formula, space group, case, functional, remark, result
SnAg2BaGe, "P4/nmm, #129", -, r2SCAN, -, Im ε_inter at ħω = 3 eV 12; Im ε_inter at ħω = 5 eV 6.2
ordered K1.5Na0.5HfSe3, "C2/m, #12", -, r2SCAN+rVV10 shifted to the HSE06 gap, -, absorption threshold for vertical transitions at α = 1 μm⁻¹ 3.01 eV; calculated absorption onset relative to the band gap 0.42 eV; absorption threshold for vertical transitions at α = 10 μm⁻¹ 3.08 eV; absorption coefficient at 589 nm from direct transitions 0.00 per μm; maximum theoretical PV efficiency for a 0.5-micrometer-thick absorber (direct absorption only) 4.0 %
amorphous Si87Sr13 oxynitride with 67% N, -, -, r2SCAN+rVV10, a learned potential made the glass; this method failed its lab check; its conductivities tend to be low, Allen-Feldman thermal conductivity at room temperature 0.984 W/(m·K); Dth at room temperature 0.507 mm²/s
Ir2Pd3RuSi3, "Amm2, #38", in the unit cell of RuPd3Ni2Si3, PET-OMat-S (machine-learned potential), -, shear modulus (VRH average) 80.69 GPa; polycrystalline Young's modulus (Hill) 222.7 GPa; Poisson's ratio (Hill) 0.380; longitudinal sound velocity vl (polycrystalline) 5.803 km/s; transverse wave speed cT in a polycrystalline solid 2.552 km/s; θD from elastic constants 362.6 K
MgGa2, P6/mmm, -, r2SCAN, -, bulk elastic modulus 59 GPa
Sn5In6Ca, "Immm, #71", -, r2SCAN, -, DOS at EF 0.46 per eV per atom
Zr3Pt2PdZn3, P31m, "Al substituting for Zn, 1 in 9", HSE06, -, substitution energy -0.8 eV
VSbP2O8, "P21/m, #11", T = 300 K, r2SCAN+U, -, frequency below which phonons contribute 50% of κL 55 cm⁻¹; frequency below which phonons contribute 90% of κL 211 cm⁻¹
Mg2BaCs3F9, "P-3m1, #164", -, r2SCAN, -, electron mass m* in the basal (ab) plane 0.48 m_e; electron effective mass along the c axis 0.51 m_e
RaTi2O5, Pnma, -, HSE06, -, volume 15 Å3/atom
Y7C3OI6, Pmma, -, r2SCAN+rVV10, -, PDOS(EF) of yttrium 4d orbitals per eV per atom of Y 0.52; PDOS(EF) of carbon 2p orbitals per eV per atom of C 0.035; PDOS(EF) of oxygen 2p orbitals per eV per atom of O 0.045; PDOS(EF) of iodine 5p orbitals per eV per atom of I 0.025
Zr2TiSe3H3I3, Cm, -, HSE06+D3, -, calculated energy band gap 1.9 eV